Simulation summary

SmNiSb2 [#129] / r2SCAN meta-GGA (remark: 4f moments left out) / net moment per formula unit: 0.00 μB
Ru2MnGe [Fm-3m] / vdW-DF3-opt2 (remark: in its own antiferromagnetic order) / magnetic moment: 0.00 μB per formula unit
CoPt2Ni [#65] / r2SCAN meta-GGA (remark: not the ground state) / total magnetic moment: 0.00 μB/formula unit
Zr2Co3NiSi4 [#21] / BEEF-vdW / net magnetic moment: 0.45 μB per formula unit
MnFePdNi [#99] / r2SCAN meta-GGA (remark: another spin order may be lower) / magnetic moment: 7.95 μB per formula unit
Sr2UCoO6 [Fm-3m] / LDA (VWN) (remark: another spin order may be lower) / magnetic moment: 1.88 μB per formula unit
Fe3CoB4 [#44] / revPBE (remark: another spin order may be lower) / net moment per formula unit: 4.47 μB
Mo2TeBr5 [#12] / r2SCAN+D4 / magnetic moment per formula unit: 0.00 μB
BiZr4Te3 [Pmmn] / r2SCAN+rVV10 / total magnetic moment: 0.00 μB per formula unit
InSnAsSe [#160] / HSE06 hybrid DFT / total magnetic moment: 0.00 μB per formula unit
Mn3Zn11 [Immm] / r2SCAN meta-GGA (remark: the magnetic order is undecided) / magnetic moment: 0.00 μB per formula unit
PdSeO4 [#15] / HSE06 hybrid DFT / magnetic moment per formula unit: 0.00 μB
Rb2SiF6 [#71] / r2SCAN meta-GGA / total spin moment per formula unit: 0.00 μB
Hf4BN3 [#221] / r2SCAN meta-GGA / net moment per formula unit: 0.00 μB
Y10SiSb5 [#26] / r2SCAN+rVV10 / magnetic moment: 1.3 μB/formula unit
LiNiIrO4 [#74] / r2SCAN+U / net moment: 0.00 μB/formula unit
Ba(BF4)2 [C2/m] / r2SCAN+rVV10 / magnetic moment per formula unit: 0.00 μB
CsLu2O3(OH) [#107] / r2SCAN+rVV10 / net magnetic moment: 0.00 μB/formula unit
Gd2Hf2O7 [#12] / r2SCAN meta-GGA / magnetic moment: 0.00 μB per formula unit
Ca3MnBr2Cl6 [#12] / r2SCAN+U+rVV10 / total magnetic moment: 5.00 μB/formula unit
NbRuRhAu [#47] / r2SCAN meta-GGA / total spin moment: 0.34 μB per formula unit
MnFe2Pd [#71] / r2SCAN meta-GGA / total spin moment: 10.03 μB/formula unit
In2CrO5 [#63] / r2SCAN meta-GGA (remark: another spin order may be lower) / total spin moment: 2.0 μB/formula unit
MnPd2Li [#225] / MS2 / magnetic moment: 4.58 μB/formula unit
FeAl2Se4 [#164] / r2SCAN+rVV10 (remark: the magnetic order is undecided) / net moment per formula unit: 0.00 μB
BaO2 [#62] / r2SCAN+rVV10 / total magnetic moment: 0.00 μB per formula unit
K2O2 [#64] / r2SCAN meta-GGA / total magnetic moment: 0.00 μB per formula unit
AgCdGaTe3 [#9] / r2SCAN+rVV10 / magnetic moment: 0.00 μB per formula unit
InP3 [#166] / r2SCAN+rVV10 / magnetic moment per formula unit: 0.00 μB
Ni4B2P [#62] / DFT-LDA / net magnetic moment: 0.00 μB/formula unit
Ru3AlSb4 [#10] / r2SCAN+rVV10 / magnetic moment per formula unit: 0.00 μB
Li3OsO4 [Cmmm] / r2SCAN meta-GGA / total magnetic moment per formula unit: 0.00 μB